We ran r2SCAN meta-GGA on LiNiRhSb (space group P4/nmm, no. 129) (remark: the magnetic order is undecided) and found that its total magnetic moment is 0.18 μB per formula unit.

We ran r2SCAN+rVV10 on Ir3BSb (space group I4/mmm) and found that its total magnetic moment is 0.00 μB per formula unit.

When Li$_{2}$UO$_{4}$ (space group Pnma, no. 62) is calculated with r2SCAN meta-GGA, the total magnetic moment is 0.00 μB per formula unit.

We ran r2SCAN+rVV10 on MgGaSe$_{2}$Br (space group P3m1, no. 156) and found that its total spin moment per formula unit is 0.00 μB.

When RuBC (space group P$\bar{6}$m2, no. 187) is calculated with GGA-PBE (remark: not the ground state), the net moment per formula unit is 0.92 μB.

When Mg$_{2}$Cd$_{3}$TeS$_{4}$ (space group I$\bar{4}$m2, no. 119) is calculated with r2SCAN meta-GGA, the total spin moment per formula unit is 0.00 μB.

When Tl$_{4}$MnBiF$_{9}$ (space group Pmc2$_{1}$, no. 26) is calculated with r2SCAN meta-GGA (remark: another spin order may be lower), the total spin moment is 5.00 μB/formula unit.

We ran r2SCAN meta-GGA on LiLuScTaO6 (space group Pm) and found that its magnetic moment is 0.00 μB/formula unit.

When La$_{2}$Ir$_{2}$Sn (space group C2/c, no. 15) is calculated with r2SCAN+rVV10, the magnetic moment is 0.00 μB/formula unit.

We ran r2SCAN meta-GGA on RuCr$_{2}$O$_{6}$ (space group P4$_{2}$/mnm, no. 136) and found that its net magnetic moment is 0.00 μB per formula unit.

We ran rev-vdW-DF2 on MoTe$_{3}$ (space group Cmcm, no. 63) and found that its total magnetic moment is 0.00 μB per formula unit.

We ran GGA-PBE on Eu$_{3}$Ni$_{4}$Ga$_{4}$ (space group I$\bar{4}$3m, no. 217) and found that its total magnetic moment is 20.66 μB per formula unit.